Calculated properties

Q: What does PBEsol give for CuHf3N4 (space group Pm-3m) (remark: without LO-TO splitting)?
A: The maximum zone-center phonon frequency (no LO-TO splitting) is 557 cm^-1.

Q: What does r2SCAN shifted to the HSE06 gap give for Ba3Bi2TeO9 (space group P-3c1)?
A: The ordinary refractive index at 589 nm is 2.32 and the index of refraction along c at a wavelength of 589 nm is 2.27.